Calculated properties

CdBiO₂Br in P2₁/m; r2SCAN+rVV10; 6s-projected electron count per Bi site in the occupied bands 1.7; DOS-weighted average of E − E_VBM over occupied Bi 6s states -8.16 eV; 6p-projected electron count per Bi site in the occupied bands 1.5; DOS-weighted average of E − E_VBM over occupied Bi 6p states -3.17 eV; 4d-projected electron count per Cd site in the occupied bands 9.9; DOS-weighted average of E − E_VBM over occupied Cd 4d states -6.79 eV